DFT results

Hf2O3 [C2/m], +1.5% uniaxial strain along [010]; r²SCAN; maximum first-shell Hf–neighbour separation r_max: 2.232 Å; average Poisson strain: -0.541 %